{"compound": "GaSb₅Sn₄", "space_group": "R3m", "method": "r2SCAN+rVV10", "band centre from the valence band top (filled shells, Sn 5p) [eV]": -3.02, "electrons per atom (filled shells, Sb 5s)": 1.6, "band centre from the valence band top (filled shells, Sb 5s) [eV]": -9.44, "electrons per atom (filled shells, Sb 5p)": 3.3, "band centre from the valence band top (filled shells, Sb 5p) [eV]": -2.87}
{"compound": "Se₄Tl₂UY", "space_group": "P2/m", "method": "r2SCAN+rVV10", "band centre from the valence band top (filled shells, U 5f) [eV]": -0.55, "electrons per atom (filled shells, Se 4p)": 4.6, "band centre from the valence band top (filled shells, Se 4p) [eV]": -3.63}
{"compound": "ClHSTl₂", "space_group": "P2₁/m", "method": "r2SCAN+rVV10", "band centre from the valence band top (filled shells, S 3p) [eV]": -2.45, "electrons per atom (filled shells, Cl 3p)": 5.4, "band centre from the valence band top (filled shells, Cl 3p) [eV]": -2.50}
{"compound": "At₂Te₂Th", "space_group": "C2/m", "method": "r2SCAN+rVV10", "band centre from the valence band top (filled shells, Te 5p) [eV]": -1.97, "electrons per atom (filled shells, At 6p)": 5.1, "band centre from the valence band top (filled shells, At 6p) [eV]": -2.01}
{"compound": "S₆Sr₂UV", "space_group": "P1̄", "method": "r²SCAN", "band centre from the valence band top (filled shells, S 3p) [eV]": -2.64}
{"compound": "Rb₂S₆Sr₂U", "space_group": "C2/m", "method": "r2SCAN+rVV10", "band centre from the valence band top (filled shells, S 3p) [eV]": -1.28}
{"compound": "AsCuS₂", "space_group": "Pnma", "method": "r2SCAN+rVV10", "band centre from the valence band top (filled shells, S 3p) [eV]": -4.20}
{"compound": "As₂Rb₃Tl", "space_group": "Ibam", "method": "r2SCAN+rVV10", "band centre from the valence band top (filled shells, As 4s) [eV]": -9.25, "electrons per atom (filled shells, As 4p)": 4.2, "band centre from the valence band top (filled shells, As 4p) [eV]": -0.92}
{"compound": "CuPRb₂S₄", "space_group": "Fddd", "method": "r2SCAN+rVV10", "band centre from the valence band top (filled shells, S 3p) [eV]": -3.37}
{"compound": "Ba4Sb4Se11", "space_group": "Pnnm", "method": "r2SCAN+rVV10", "band centre from the valence band top (filled shells, Se 4p) [eV]": -2.15}
{"compound": "KSr2SbBr8", "space_group": "P2/m", "method": "r2SCAN+rVV10", "band centre from the valence band top (filled shells, Br 4p) [eV]": -1.58}
{"compound": "Ba₂Na₃PaSe₆", "space_group": "C2/m", "method": "r2SCAN+rVV10", "band centre from the valence band top (filled shells, Se 4p) [eV]": -1.24}
{"compound": "Br₃La₉Sb₁₆", "space_group": "P6₃/m", "method": "r2SCAN+rVV10", "band centre from the valence band top (filled shells, Sb 5p) [eV]": -2.24, "electrons per atom (filled shells, Br 4p)": 5.3, "band centre from the valence band top (filled shells, Br 4p) [eV]": -4.00}
{"compound": "Ca₅In₂Sb₆", "space_group": "Pbam", "method": "r2SCAN+rVV10", "band centre from the valence band top (filled shells, Sb 5p) [eV]": -2.20}
{"compound": "BeKLuSe₃", "space_group": "Cmcm", "method": "r2SCAN+rVV10", "band centre from the valence band top (filled shells, Se 4p) [eV]": -2.11}
{"compound": "BaTe₄Y₂", "space_group": "Cmcm", "method": "r2SCAN+rVV10", "band centre from the valence band top (filled shells, Te 5p) [eV]": -1.97}
{"compound": "AlAs₂KRb₂", "space_group": "Ibam", "method": "r2SCAN+rVV10", "band centre from the valence band top (filled shells, As 4s) [eV]": -9.64, "electrons per atom (filled shells, As 4p)": 4.4, "band centre from the valence band top (filled shells, As 4p) [eV]": -1.40}
{"compound": "CuS₅Sn₂U", "space_group": "Cmc2₁", "method": "r2SCAN+rVV10", "band centre from the valence band top (filled shells, Sn 5s) [eV]": -5.74, "electrons per atom (filled shells, Sn 5p)": 1.6, "electrons per atom (filled shells, S 3p)": 4.5, "band centre from the valence band top (filled shells, S 3p) [eV]": -3.42}
{"compound": "RbAgThTe3", "space_group": "Cmcm", "method": "r2SCAN+rVV10", "band centre from the valence band top (filled shells, Th 5f) [eV]": -1.00, "electrons per atom (filled shells, Te 5s)": 1.7, "band centre from the valence band top (filled shells, Te 5s) [eV]": -10.30, "electrons per atom (filled shells, Te 5p)": 4.6, "band centre from the valence band top (filled shells, Te 5p) [eV]": -1.79}
{"compound": "BaI₈Pb₂Sr", "space_group": "P2/m", "method": "r2SCAN+rVV10", "band centre from the valence band top (filled shells, I 5p) [eV]": -1.23}
{"compound": "Ag₂AsS₄Tl", "space_group": "I222", "method": "r²SCAN", "band centre from the valence band top (filled shells, As 4s) [eV]": -13.94, "electrons per atom (filled shells, As 4p)": 2.7, "electrons per atom (filled shells, S 3p)": 4.6, "band centre from the valence band top (filled shells, S 3p) [eV]": -3.51}
{"compound": "K2Yb2BiAs", "space_group": "P4mm", "method": "r2SCAN+rVV10", "band centre from the valence band top (filled shells, Bi 6s) [eV]": -10.83, "electrons per atom (filled shells, Bi 6p)": 4.1, "band centre from the valence band top (filled shells, Bi 6p) [eV]": -2.21, "electrons per atom (filled shells, As 4s)": 1.5, "band centre from the valence band top (filled shells, As 4s) [eV]": -10.62, "electrons per atom (filled shells, As 4p)": 4.1}
{"compound": "Tl5S2Br", "space_group": "I4/mcm", "method": "r2SCAN+rVV10", "band centre from the valence band top (filled shells, Br 4p) [eV]": -3.23}
{"compound": "BrGeI₃", "space_group": "Pmn2₁", "method": "r2SCAN+rVV10", "band centre from the valence band top (filled shells, Br 4p) [eV]": -2.25}